Simulation summary

formula; symmetry; theory; remark; result
Hf6Be22B; Fm-3m; DFT (r2SCAN); -; unit cell volume (Z = 4) 1238 Å³
trigonal NaAu3Se2; P-3m1; DFT (PBE); -; unit-cell volume (Z = 1) 168.0 Å³
BeCd5Te6; R3; MACE-MPA-0+D3(BJ) (machine-learned potential); -; "cell volume (hexagonal axes, 36 atoms) 1167 Å³; volume per atom 32.42 Å³"
monoclinic TlZnMoO4(OH); C2/m; r2SCAN+rVV10; -; "conventional cell volume (36 atoms) 590.8 Å³; volume per atom 16.41 Å³"
orthorhombic Hf2TiSb; Cmcm; DFT (r2SCAN); -; unit-cell volume (16 atoms) 324.5 Å³
InAl3P2As2; R3m; DFT-LDA; -; "unit cell volume (hexagonal axes) 536.2 Å³; number of formula units Z 3; volume per atom 22.34 Å³"
L12 YbPd3; -; DFT-LDA; -; "volume of the conventional unit cell 61.25 Å³; number of atoms in the cell 4"
monoclinic Sc5HfN4; C2/m; DFT (r2SCAN); -; "cell volume V (20 atoms) 279.0 Å³; volume per atom 13.95 Å³"
orthorhombic NiAsS; Pmn2_1; SevenNet-l3i5 (machine-learned potential); -; "unit cell volume 95.60 Å³; number of atoms in the cell 6"
CrB-type MoB; -; DFT (r2SCAN); -; cell volume (8 atoms) 82.48 Å³
orthorhombic Ba2MgSe3; Immm; hybrid DFT (HSE06); -; "conventional cell volume 372.3 Å³; number of formula units Z 2"
cubic ordered Ba0.5Sr0.5Ta0.5Nb0.5O3; F-43m; MACE-MPA-0 (machine-learned potential); -; unit cell volume (40 atoms) 554.4 Å³
CdPbC4N4S4; C2; DFT (r2SCAN); doubtful: it relaxed to a cell whose proportions differ from the given one's by over 8%; unit cell volume (28 atoms) 566.7 Å³
tetragonal LaNbO4; P-4m2; PET-OMat-S (machine-learned potential); -; "cell volume V 77.45 Å³; number of formula units Z 1"
tetragonal ZrFePd6; P4/mmm; DFT (r2SCAN); -; "cell volume V 121.8 Å³; number of formula units Z 1"
antiperovskite Sr3SnO; -; HSEsol; -; "unit-cell volume (Z = 1) 131.8 Å³; volume per atom 26.36 Å³"
trigonal RbAgAl2Br8; P-3; r2SCAN+rVV10; -; "unit cell volume 371.2 Å³; number of formula units Z 1"
rock-salt MgSe; Fm-3m; DFT-LDA; -; unit cell volume (8 atoms) 156.8 Å³
Ti; Cmcm; DFT (r2SCAN); -; "unit cell volume 138.0 Å³; number of atoms in the cell 8; volume per atom 17.25 Å³"
cubic TiAg3; Pm-3m; PET-OMat-S (machine-learned potential); -; cell volume V (4 atoms) 72.24 Å³
Na2TaNbO6; R-3; DFT (PBE); -; cell volume (hexagonal axes, 30 atoms) 365.9 Å³
trigonal Pb2SnO6; P-31m; r2SCAN+rVV10; -; "volume of the conventional unit cell 125.6 Å³; number of atoms in the cell 9; volume per atom 13.96 Å³"
rhombohedral La2Ge2Se; R-3m; r2SCAN+SOC; -; "unit cell volume (hexagonal axes) 391.1 Å³; number of atoms in the cell 15"
monoclinic Mg2SnGeO4; Pm; PBE+D3(BJ); -; "unit cell volume 121.3 Å³; number of formula units Z 1"
cubic ordered K0.75Na0.25H; Pm-3m; DFT (r2SCAN); -; unit cell volume (8 atoms) 165.7 Å³
orthorhombic MgTiAg4; Cmmm; GAM; -; "conventional cell volume (Z = 2) 222.9 Å³; volume per atom 18.58 Å³"
tetragonal Pr2Co2B2Cl; I4/mmm; DFT (r2SCAN); -; "conventional cell volume 230.7 Å³; number of formula units Z 2"
cubic NbCr3C4; Pm-3m; hybrid DFT (HSE06); -; unit-cell volume (Z = 1) 77.86 Å³
RbHgRhCl6; Imma; r2SCAN+rVV10; -; unit cell volume (Z = 4) 1019 Å³
tetragonal Hf4PbSiAs6; I-42m; DFT (PBEsol); -; "conventional cell volume 456.3 Å³; number of formula units Z 2; volume per atom 19.01 Å³"
PdTa2O7; C2/c; r2SCAN+rVV10; -; cell volume (Z = 4) 454.0 Å³
triclinic C18H10Te4; P-1; r2SCAN+D4; -; "cell volume V 420.4 Å³; number of formula units Z 1; volume per atom 13.14 Å³"